DFT results

[r2SCAN+rVV10] rhombohedral GaTe (R3̄m): exfoliation energy = 15.2 meV/Å², exfoliation energy = 55 meV/atom, layer ionisation energy = 5.49 eV
[r2SCAN+rVV10] rhombohedral VSiSe₃ (R3̄): exfoliation energy = 19.8 meV/Å²
[r2SCAN+rVV10] CoMnS2 (P-4m2): exfoliation energy = 20.8 meV/Å², exfoliation energy = 82 meV/atom, layer states at Fermi level = 0.27 per eV per atom, layer band overlap = 0.35 eV
[r2SCAN+rVV10] trigonal ZrSeS (P3m1): exfoliation energy = 18.4 meV/Å², exfoliation energy = 74 meV/atom, layer step in vacuum level = 0.08 eV, layer thickness between outermost nuclei = 3.01 Å
[r2SCAN+U+rVV10] triclinic CaMn(HAsO₄)₂·2H₂O (P1̄): exfoliation energy = 49.4 meV/Å², exfoliation energy = 71 meV/atom, exfoliation energy without relaxing the layer = 69.2 meV/Å², layer ionisation energy = 5.48 eV
[r2SCAN+rVV10] orthorhombic Na₂MoO₂F₄·H₂O (P2₁2₁2₁): exfoliation energy = 24.9 meV/Å², exfoliation energy = 31 meV/atom, exfoliation energy without relaxing the layer = 29.9 meV/Å², layer ionisation energy = 8.14 eV
[r2SCAN+D4] MoSeS (P-3m1): exfoliation energy = 20.2 meV/Å², exfoliation energy without the dispersion term = 2.92 meV/Å²
[r2SCAN+rVV10] gray As (R3̄m): exfoliation energy = 16.0 meV/Å²
[r2SCAN+rVV10] monoclinic Au₂ZrTe₃ (P2₁/m): exfoliation energy = 21.7 meV/Å², exfoliation energy = 86 meV/atom, layer work function = 4.27 eV, layer thickness between outermost nuclei = 4.04 Å, layer spacing in the crystal = 6.93 Å
[r2SCAN+rVV10] trigonal Ga₂Se₃ (P3̄m1), orbitals: Ga Se: exfoliation energy = 19.2 meV/Å², share of Ga s at the top of a free layer's filled states = 0.00 %, share of Ga p at the top of a free layer's filled states = 1 %, share of Se s at the top of a free layer's filled states = 0.00 %, share of Se p at the top of a free layer's filled states = 97 %, share of Ga s at the bottom of a free layer's empty states = 36 %
[r2SCAN+rVV10] monoclinic Gd₂Sc₂BI₅ (C2/m): exfoliation energy = 18.4 meV/Å², exfoliation energy = 63 meV/atom, layer ionisation energy = 3.62 eV
[r2SCAN+rVV10] trigonal HfP₂O₆Cl₂ (P3̄m1) (remark: The exfoliation energy lies outside the usual range, so it may be wrong): exfoliation energy = 4.1 meV/Å², exfoliation energy = 10 meV/atom, exfoliation energy without relaxing the layer = 5.5 meV/Å², layer ionisation energy = 7.91 eV